DFT results

DFT (r2SCAN) gives tetragonal SrNiAgGe (#129) (remark: metallic, and in good metals electrons carry most of the heat) a bulk modulus divided by modulus of rigidity of 3.17, a longitudinal sound velocity of 3.40 km s⁻¹, a speed of sound (transverse waves) of 1.60 km s⁻¹, a Debye velocity of 1.80 km s⁻¹, a Debye temperature θD of 192 K and a minimum lattice thermal conductivity κ_min of 0.47 W/m·K.
DFT (r2SCAN) gives orthorhombic Rh3Ge2 (#62) a ρ of 9.94 g cm⁻³, a decomposition energy (negative if stable) of 112 meV per atom, a cohesive energy Ec of 5.22 eV/atom and a N(EF) of 0.55 per eV per atom.
r2SCAN + SOC predicts that Sr3Ga2O6 (I4/mmm) has an undoped Seebeck coefficient at 900 K of -573 μV/K.
r2SCAN with HSE06 band edges gives H_i in cubic NaYRuH6 (#216) (at the chemical potential limit most favorable to the defect) a formation energy at the VBM for charge state +1 of -0.85 eV and a formation energy at the VBM for charge state -1 of 5.71 eV.
DFT (r2SCAN) predicts that CdGa2SeS3 (P1) has a convex hull distance ΔE_hull of 3 meV per atom, a cohesive energy Ec of 3.41 eV/atom and a ρ of 4.28 g cm⁻³.
DFT (r2SCAN) gives KMnTiSe3 (P-1) a m* of holes at 2° from the c-axis of 2.9 m0 and a hole mass 14° off the (010) normal of 5.0 m0.
HISS gives tetragonal AlRh2Ni (#123) (remark: doubtful: a missing or small moment may come from starting with too little spin, or none) an electronic DOS in a window of about ±0.4 eV centered on the Fermi energy of 0.484 states/eV per atom and a highest zone-center phonon frequency of the computed cell of 358.6 1/cm.
DFT (r2SCAN) predicts that Tl3Cr2PaS6 (C2/m) has a cell volume per atom of 23.5 Å³ per atom.